Simulation summary

1. tetragonal Tl2AsBi (space group I-42d): DFT (PBEsol) unit cell volume (16 atoms) 554.4 Å³
2. Ta10Ge7 (space group P-31m): PET-MAD-S 1.6 (machine-learned potential) unit cell volume 280.8 Å³, number of formula units Z 1
3. hexagonal strontium nickel arsenide (SrNiAs) (space group P6_3/mmc): DFT (r2SCAN) unit cell volume 129.2 Å³, number of atoms in the cell 6
4. Ta3W2Ru (space group P4/mmm): SevenNet-0 (machine-learned potential) unit cell volume (6 atoms) 100.8 Å³
5. Sc4P3S (space group Cmmm): DFT (r2SCAN) unit cell volume (Z = 2) 296.3 Å³
6. monoclinic RuCoIrNiSi8 (space group P2/m): DFT (r2SCAN) unit cell volume 166.2 Å³, number of atoms in the cell 12, volume per atom 13.85 Å³
7. tetragonal Zr4Si3Sb5 (space group P-4m2): DFT (r2SCAN) unit cell volume (Z = 1) 255.7 Å³
8. AlBiSiS (space group P3m1): r²SCAN+D3(BJ) unit cell volume (Z = 1) 105.2 Å³